Computed values

Q: What does PW91 give for ordered Al$_{0.75}$Ga$_{0.25}$As (P-43m)?
A: The conventional cell volume is 188.8 Å³ and the number of atoms in the cell is 8.

Q: What does r²SCAN+rVV10 give for BaO$_{4}$Pb$_{2}$Sr (Cmmm)?
A: The unit cell volume (16 atoms) is 288.4 Å³.